Calculated properties

With GGA-PBEsol, we obtain for BeZnS2 [Pmc2_1] a hole mass (harmonic mean over directions) of 0.574 m_e, a shear modulus (Hill average) of 46.32 GPa, a Young's modulus (Hill average) of 118.0 GPa, a Poisson's ratio (Hill average) of 0.274 and a longitudinal speed of sound in a polycrystal of 6.544 km/s.
Calculations on MgCd2SeTe2 [Cm] with r²SCAN yield a hole mass (harmonic mean over directions) of 0.321 m_e.
Calculations on Sr4SSe3 [P4/mmm] with r²SCAN yield a hole mass (harmonic mean over directions) of 0.492 m_e, a shear modulus (Hill average) of 31.08 GPa, a Young's modulus (Hill average) of 76.22 GPa, an elastic constant C11 of 85.57 GPa and an elastic constant C12 of 37.43 GPa.
With GGA-PBEsol, we obtain for LiTaRuSn [F-43m] a hole mass (harmonic mean over directions) of 0.612 m_e, a shear modulus (Hill average) of 82.60 GPa, a Young's modulus (Hill average) of 214.2 GPa, an elastic constant C11 of 250.6 GPa and an elastic constant C12 of 137.9 GPa.
Calculations on Zn3Bi2S2Cl8 [C2/m] with PBEsol+D3(BJ) yield a hole mass (harmonic mean over directions) of 1.401 m_e.
With DFT-LDA, we obtain for C7H3IN4 [P2_1] (P = 4.5 GPa) a hole mass (harmonic mean over directions) of 0.918 m_e.
With rev-vdW-DF2, we obtain for C10F8 [P2_1/c] (uniaxial strain ε = +0.8% along [010]) a hole mass (harmonic mean over directions) of 7.079 m_e.
With rVV10, we obtain for Hf4Se7S [Pm] a hole mass (harmonic mean over directions) of 0.269 m_e, a shear modulus (Hill average) of 18.59 GPa, a Young's modulus (Hill average) of 47.47 GPa, a highest zone-centre vibration of the computed cell of 279.0 cm⁻¹, an energy of mixing from HfS2 and HfSe2 in the R-3m structure of 1.422 meV/atom and a Poisson's ratio (Hill average) of 0.277.